PBE predicts that NbWMo6 in Pmmm has a unit-cell volume of 128.7 Å³ and a number of atoms in the cell of 8.